First-principles data

| compound | space group | functional | remark | magnetic moment [μB/formula unit] |
|---|---|---|---|---|
| Mn3Co2NiP3 | Amm2 | DFT (PBE) | - | 8.43 |
| BiFeO2S | P4mm | r2SCAN+rVV10 | not the ground state | 5.0 |
| TlHg3Cd3GeSb3Se12 | R3 | r2SCAN+rVV10 | - | 0.00 |
| KBeB3N4 | Pmm2 | DFT (r2SCAN) | - | 0.00 |